{"formula": "orthorhombic AlInN₂", "sg": "Pmc2₁, #26", "xc": "r2SCAN+D3(BJ)", "calculated minimum direct band gap [eV]": 1.798, "observed": "Al0.5In0.5N (alloy, wurtzite, P63mc): optical gap = 2.56 eV (film, sputtered on sapphire, degenerate n-type 10^20-10^21 cm-3, Burstein-Moss shifted)"}
{"formula": "rhombohedral HfLaP₂", "sg": "R3̄m, #166", "xc": "PBEsol, Reuss's bound at 300 K", "PBEsol-calculated K_Reuss at room temperature [GPa]": 107.7}